DFT results

* trigonal Ag5GaO2 (#164): r2SCAN volume of the unit cell (Z = 1) 117.4 Å³
* Cu2CrS4 (P-42m): r²SCAN+rVV10 volume of the unit cell 138.9 Å³, number of formula units Z 1
* Pd5SnP (P4/mmm): PBEsol unit cell volume (7 atoms) 106.9 Å³
* rhombohedral FeNiF6 (#148): PBEsol unit cell volume (hexagonal axes) 281.2 Å³, number of atoms in the cell 24
* hexagonal GdRhZn4 (#187): r²SCAN+rVV10 conventional cell volume (Z = 1) 99.18 Å³
* RbMnBr3 (P63/mmc): r²SCAN+rVV10 (remark: not the ground state) cell volume 304.7 Å³, number of formula units Z 2
* GeTaCSn (P3m1): PBEsol volume of the unit cell (8 atoms) 147.6 Å³
* rhombohedral LiHg5O3F5 (#160): PBEsol volume of the conventional unit cell (hexagonal axes) 669.2 Å³, number of atoms in the cell 42, volume per atom 15.93 Å³
* tetragonal CdAl2SnAs4 (#82): r2SCAN unit cell volume (16 atoms) 405.4 Å³, volume per atom 25.34 Å³
* monoclinic Ba2Mn3O8 (#12): r2SCAN volume of the conventional unit cell (Z = 2) 351.3 Å³, volume per atom 13.51 Å³
* monoclinic LiInP2Se6 (#5): r²SCAN+rVV10 cell volume V (Z = 2) 486.2 Å³
* HfWZr2Si4 (Pm): PBEsol unit cell volume 129.5 Å³, number of formula units Z 1, volume per atom 16.19 Å³
* tetragonal Ba5SnBr4 (#87): r2SCAN cell volume (20 atoms) 780.0 Å³, volume per atom 39.00 Å³
* wurtzite ZnSe: PBEsol+D3(BJ) cell volume V (Z = 2) 86.72 Å³
* hexagonal Sr2Au3Ga6 (#189): r2SCAN volume of the unit cell 234.8 Å³, number of atoms in the cell 11
* cubic InS (#225): r2SCAN volume of the unit cell (Z = 4) 179.2 Å³
* Sc4Rh8Zn2AlGa (I4/mmm): r2SCAN cell volume V 475.1 Å³, number of formula units Z 2
* trigonal V3Co2NiSi3 (#156): PET-OMat-S (machine-learned potential) unit cell volume 121.9 Å³, number of formula units Z 1
* β-Na3SbS4: PET-MAD-S 1.6+D3(BJ) (machine-learned potential) unit-cell volume 353.3 Å³, number of atoms in the cell 16, volume per atom 22.08 Å³
* monoclinic Ag8Zn2Sn (#10): r2SCAN volume of the unit cell (11 atoms) 198.7 Å³
* tetragonal Mg2CdHg2Te5 (#119): LDA cell volume 661.3 Å³, number of formula units Z 2
* SiSn (P-6m2): WC cell volume 211.5 Å³, number of atoms in the cell 8
* CaZnC2O6 (R-3): PBEsol cell volume V (hexagonal axes, 30 atoms) 320.5 Å³
* cubic TiGe (#216): optB88-vdW cell volume V (8 atoms) 200.6 Å³, volume per atom 25.08 Å³